compound & functional & remark & ideal work of separation [J m⁻²] \\
\hline
BaNbO$_3$(110)/LaFeO$_3$(100) & r2SCAN+rVV10 & this method failed a lab check: work of separation & 3.34 \\
I4/mmm Gd2BiO2(001) on Fm-3m NaCl(100), fit 2 & r2SCAN+rVV10 & this method failed a lab check: work of separation & 0.209 \\